Computed values

formula, symmetry, method, result
YRuCu, Cmcm, r2SCAN, energy above hull (E_hull) 69 meV/atom; E_coh 4.99 eV per atom; density of states at the Fermi energy 0.63 per eV per atom; Sommerfeld constant without mass enhancement 4.50 mJ/(mol K²); density 7.96 g/cm³
calcium palladium aluminum silicide (Ca2Pd3AlSi4), P-4m2, r2SCAN, energy above hull (E_hull) 50 meV/atom; E_coh 4.57 eV per atom; density of states at the Fermi energy 0.36 per eV per atom; Sommerfeld constant without mass enhancement 8.5 mJ/(mol K²); density 5.10 g/cm³
cesium copper iron fluoride (Cs2Cu3FeF12), C2/m, r²SCAN+U, energy above hull (E_hull) 0.0 meV/atom; density of states at the Fermi energy 0.10 per eV per atom; Sommerfeld constant without mass enhancement 4.3 mJ/(mol K²); density 4.49 g/cm³
Y-Mn-Al compound YMnAl11, C2/m, r2SCAN, energy above hull (E_hull) 37 meV/atom; E_coh 3.78 eV per atom; density of states at the Fermi energy 0.40 per eV per atom; Sommerfeld constant without mass enhancement 12.2 mJ/(mol K²); density 3.38 g/cm³
BiCr4Se8, R-3m, r2SCAN, energy above hull (E_hull) 62 meV/atom; E_coh 3.47 eV per atom; density of states at the Fermi energy 0.38 per eV per atom; Sommerfeld constant without mass enhancement 11.6 mJ/(mol K²); density 5.58 g/cm³; ΔHf (incl. SOC) -0.644 eV per atom
La-Ga-Sn compound La5Ga2Sn5, C2/m, r2SCAN, energy above hull (E_hull) 51 meV/atom; E_coh 4.28 eV per atom; density of states at the Fermi energy 0.47 per eV per atom; Sommerfeld constant without mass enhancement 13.3 mJ/(mol K²); density 6.68 g/cm³; ΔHf (incl. SOC) -0.818 eV per atom
FeCoPd2, Cm, r2SCAN, energy above hull (E_hull) 81 meV/atom; E_coh 4.46 eV per atom; density of states at the Fermi energy 0.50 per eV per atom; Sommerfeld constant without mass enhancement 4.68 mJ/(mol K²); density 10.14 g/cm³
strontium rhodium antimonide (Sr3Rh2Sb4), C2/m, r²SCAN+rVV10, energy above hull (E_hull) 84 meV/atom; E_coh 4.06 eV per atom; density of states at the Fermi energy 0.43 per eV per atom; Sommerfeld constant without mass enhancement 9.18 mJ/(mol K²); density 6.58 g/cm³; ΔHf (incl. SOC) -0.878 eV per atom